PBEsol run on monoclinic CuHg2GaTe3S [Cm], (001) plane strained biaxially by +3.6%, remaining dimensions unchanged finished: calculated bandgap = 0.00 eV
HSE06 run on Cd2ZnS2Te [Imm2] finished: calculated bandgap = 1.41 eV
r2SCAN shifted to the HSE06 gap run on orthorhombic CaMg3O4 [Pmmm] finished: absorption threshold for vertical transitions at α = 1 μm⁻¹ = 5.78 eV, calculated energy difference ΔE (absorption onset minus band gap) = 0.03 eV, absorption threshold for vertical transitions at α = 10 μm⁻¹ = 6.66 eV, α_direct at λ = 589 nm = 0.00 per μm, limiting efficiency of a 0.5-micrometre-thick solar cell based on the direct absorption spectrum = 0.0 %
WC run on tetragonal NpCuSbO [P4/nmm], +5.4% [110]/[001] shear strain finished: density of states within about 0.2 eV of the Fermi energy = 1.532 states/eV per atom, spin polarization ratio near the Fermi energy = 86.60 %, maximum spin magnetic moment on a single atom = 3.181 Bohr magnetons
r2SCAN+rVV10 and r2SCAN run on tetragonal AgIn5Se4S4 [P-42m] (remark: signs depend on the cell's orientation) finished: piezoelectric charge coefficient d14 = 14.1 pC/N, piezoelectric charge coefficient d36 = 10.5 pC/N
r2SCAN + spin-orbit coupling run on orthorhombic MgZn2S3 [Imm2], mobile holes (h⁺) finished: peak relaxation-time-normalized power factor at 300 K = 19 ×10¹⁰ W/(m K² s), peak relaxation-time-normalized power factor at 600 K = 53 ×10¹⁰ W/(m K² s), peak relaxation-time-normalized power factor at 900 K = 86 ×10¹⁰ W/(m K² s)
r2SCAN run on rhombohedral Ba4PtO6 [R-3c] finished: optical dielectric constant calculated with r2SCAN = 4.55
HSE06 run on rhombohedral Cu2MnCr3O8 [R-3m] finished: highest Mn on-site moment magnitude within atom-centered spheres = 2.92 Bohr magnetons, highest Cr on-site moment magnitude within atom-centered spheres = 2.46 Bohr magnetons, highest Cu on-site moment magnitude within atom-centered spheres = 0.48 Bohr magnetons
r2SCAN run on RbK2HgF6 [P21/c] finished: modulus of the potassium nuclear quadrupole coupling e²Qq/h = 3.11 MHz, highest zero-field quadrupole resonance frequency of the K nuclei = 1.68 MHz
r2SCAN+rVV10 run on AlB2-type zirconium diboride finished: calculated bandgap = 0.00 eV
HSE06 run on amorphous La20Al20O60 (at.%), C at an interstitial site, arithmetic mean over sites (remark: this method failed its lab check; a learned potential made the glass) finished: trap level Et − Ev (4+/3+) = 3.32 eV, trap depth Ec − Et (4+/3+) = 1.95 eV, trap level Et − Ev (3+/2+) = 1.83 eV, trap depth Ec − Et (3+/2+) = 3.44 eV, trap level Et − Ev (2+/1+) = 3.58 eV, trap depth Ec − Et (2+/1+) = 1.69 eV
HSE06 + spin-orbit coupling run on interface of ZnSe0.875Te0.125 with AlP0.875Sb0.125 (substrate: Ge(110)) (remark: this method failed a lab check: barrier for electrons) finished: conduction band offset Ec(second layer) − Ec(first layer) = -0.131 eV
r2SCAN run on orthorhombic Ta2Cr2CoNi [Amm2] finished: N(EF) with SOC = 0.97 per eV per atom, atomization energy per atom with SOC = 5.26 eV/atom
r2SCAN+U run on monoclinic CaFeO2Cl [C2/m] finished: Cl-site Vzz = 1.77 ×10²¹ V/m², asymmetry parameter η of the Cl EFG tensor = 1, modulus of the chlorine nuclear quadrupole coupling e²Qq/h = 3.50 MHz, highest zero-field quadrupole resonance frequency of the Cl nuclei = 2.02 MHz
r2SCAN run on CaPd2PtB [P4mm] finished: Re(ε) at 633 nm = 2.3, imaginary permittivity ε″ at 633 nm = 21
r2SCAN+rVV10 run on amorphous Ge36As30Te34 (remark: a learned potential made the glass; its conductivities tend to be high) finished: k_min(300 K) in the Cahill-Pohl model = 0.34 W m-1 K-1, glass-limit thermal conductivity from Cahill's formula for T ≫ ΘD = 0.34 W m-1 K-1, longitudinal sound velocity = 2.72 km/s, transverse sound velocity = 1.54 km/s
r2SCAN + spin-orbit coupling run on monoclinic Zn2InO2(PO4) [C2/c], mobile holes (h⁺) finished: peak relaxation-time-normalized power factor at 300 K = 17 ×10¹⁰ W/(m K² s), peak relaxation-time-normalized power factor at 600 K = 26 ×10¹⁰ W/(m K² s), peak relaxation-time-normalized power factor at 900 K = 29 ×10¹⁰ W/(m K² s)
r2SCAN+rVV10 run on amorphous (SiO2)0.802(B2O3)0.198 (remark: a learned potential made the glass) finished: longitudinal sound velocity = 5.22 km/s, transverse sound velocity = 3.15 km/s
r2SCAN run on tetragonal Sr2ZnIrO6 [I4/m] finished: in-plane electron effective mass m*ab = 1.4 m0, electron effective mass along c = 23 m0
r2SCAN run on monoclinic MoO3 (molybdenum(VI) oxide) [Pc] finished: net magnetization = 0.00 Bohr magnetons per atom
r2SCAN run on tetragonal V2Ni9Zn [P4/mmm] finished: first-neighbor distance r(V–Ni) = 2.41 Å, first-neighbor distance r(Ni–Ni) = 2.46 Å, first-neighbor distance r(Ni–Zn) = 2.49 Å
r2SCAN+rVV10 run on Tl(0001) on Ta-ended Ta2AlC(0001) (211 MAX structure) finished: ideal work of separation = 2.30 J m-2, Wad (capped at 2γ_metal) = 0.94 J m-2, Young's contact angle = 0 deg, metal–substrate distance = 2.56 Å
r2SCAN+U run on triclinic Li2MnCr2Ti2(PO4)6 [P-1] finished: mean atoms-in-molecules (AIM) basin volume for Li = 3.5 Å3, mean atoms-in-molecules (AIM) basin volume for Mn = 11.7 Å3, mean atoms-in-molecules (AIM) basin volume for Cr = 7.7 Å3, mean atoms-in-molecules (AIM) basin volume for Ti = 6.6 Å3, mean atoms-in-molecules (AIM) basin volume for P = 2.8 Å3, mean atoms-in-molecules (AIM) basin volume for O = 15.5 Å3
r2SCAN + spin-orbit coupling run on monoclinic C8H18Cl3FeN2O6 [C2] finished: MCA constant = 0.13 MJ/m³, magnetocrystalline energy = 0.30 meV per magnetic atom, magnetization due to electron spin = 0.16 T
r2SCAN run on cubic Mg6SnO8 [Fm-3m], neutral Mg vacancy, Mg-rich chemical potentials finished: formation energy E_f = 8.98 eV
r2SCAN run on CaPd6Au6 [Immm] finished: first-neighbor distance r(Pd–Pd) = 2.68 Å, first-neighbor distance r(Pd–Au) = 2.71 Å, first-neighbor distance r(Ca–Au) = 3.10 Å
r2SCAN run on hexagonal Zr5AgSb3(10-10) slab [P63/mcm], top layer Sb, then Zr finished: surface energy γ = 1.23 J m-2
Slack's formula on r2SCAN+rVV10's elastic constants run on tetragonal AgIn5Se8 [P-42m] finished: Slack-model lattice thermal conductivity κL at 300 K = 0.9 W m-1 K-1
r2SCAN with HSE06 band edges run on monoclinic Cu2MgSiSeS3 [Cm], Al on the Mg site finished: no-phonon line energy for hole trapping by the defect in charge state 0 = 2.22 eV, lattice reorganization energy λ (h⁺ capture, initial q = 0) = 0.37 eV, mean phonon energy ħω for hole capture at q = 0 = 32 meV, lower-bound Huang-Rhys factor for capture of a hole by the defect with charge 0 = 11.8, classical hole capture barrier from the configuration coordinate diagram (initial charge 0) = 2.29 eV, Eem (radiative h⁺ capture, initial charge 0) = 1.85 eV
optB88-vdW run on chalcopyrite copper indium diselenide finished: lattice constant a = 5.862 Å, unit cell dimension c = 11.804 Å [observed: a = 5.8, c = 11.5 Å (chalcopyrite)]
r2SCAN run on trigonal Tl2FePd3S6 [P-3m1] finished: avg. spin mag. moment per Fe (own + induced) = 2 Bohr magnetons
r2SCAN+rVV10 run on rhombohedral Tl2CdGeBr6 [R3] finished: normalized first moment of the occupied Ge 4s projected density of states about the VBM = -6.20 eV, Ge 4p orbital occupancy per atom = 1.6, Br 4p orbital occupancy per atom = 5.4, normalized first moment of the occupied Br 4p projected density of states about the VBM = -2.18 eV